Calculated properties

crystal; space group; theory; remark; result
La₂LuCl₉; P6₃/m, hexagonal; HSE06; -; "volume of the unit cell (Z = 2) 619.4 Å³; volume per atom 25.81 Å³"
MoCu₂Ni; P4/mmm, tetragonal; HSE06; doubtful: a missing or small moment may come from starting with too little spin, or none; "volume of the unit cell (4 atoms) 50.77 Å³; volume per atom 12.69 Å³"